First-principles data

VFe5 (space group P4/mmm) | r²SCAN | magnetic moment per atom: 1.79 μB per atom
AgCrO4 (space group Cmcm) | r²SCAN | Drude plasma frequency: 0.29 eV | RMS Fermi velocity: 1.03 ×10⁵ m/s | λ × ρ_0: 640 ×10⁻¹⁶ Ω m² | lowest Drude plasma frequency: 0.20 eV | largest intraband plasma frequency: 0.36 eV | figure of merit ρλ along the optimal transport axis: 447 ×10⁻¹⁶ Ω m²
Cr2S2ICl (space group Pmm2) | r2SCAN+rVV10 | Cr spin moment magnitude (with SOC): 2.79 μB | total spin magnetization with SOC: 6.00 μB per formula unit
CaPtAl5 (space group P4/mmm) | r²SCAN | wavelength of the reflectance dip: 400 nm | reflectivity at the dip: 49 %
Na4P2O7 (space group P2_12_12_1) | r2SCAN shifted to the HSE06 gap | refractive index at 589 nm for light polarized along a: 1.51 | real part of the refractive index for E ∥ b at 589 nm: 1.51 | c-axis refractive index at 589 nm: 1.50 [observed: refractive index = 1.475 (single crystal, at 589 nm, least principal value), refractive index = 1.496 (single crystal, at 589 nm, greatest principal value)]
Li5AgO4 (space group C2/m) | TM | median optical excitation energy: 4.263 eV
3R-copper scandium oxide | r²SCAN | electron polaron coupling constant α: 1.30 | electron polaron binding energy: 89 meV | polaron effective mass m*_p (electron): 0.95 m₀ | Frohlich coupling strength for holes: 2.21 | hole polaron stabilization energy: 154 meV
ScCdNi4 (space group F-43m), +1% uniaxial deformation along [001] | r²SCAN | lowest zone-centre optic mode frequency (negative when imaginary): 133.2 cm⁻¹
Y3In3ZrTe8 (space group R-3m) | r2SCAN+rVV10 | Fermi-level DOS including spin-orbit effects: 0.08 per eV per atom
BaBiAsO6 (space group P312) | r²SCAN | bulk modulus: 95 GPa
HfNbRh6 (space group P4/mmm) | r²SCAN | shear modulus of elasticity: 146 GPa | E-modulus: 368 GPa | Poisson's ratio: 0.26 | calculated density: 12.5 g cm⁻³ | modulus of hydrostatic compression: 257 GPa | universal anisotropy: 0.34
ScAu2Zn2Ga2 (space group R-3m) | r²SCAN | interband imaginary permittivity ε″ at 0.5 eV: 65 | interband imaginary permittivity ε″ at 0.75 eV: 46 | interband imaginary permittivity ε″ at 1 eV: 25 | interband imaginary permittivity ε″ at 1.25 eV: 19 | interband imaginary permittivity ε″ at 1.5 eV: 22 | interband imaginary permittivity ε″ at 2 eV: 16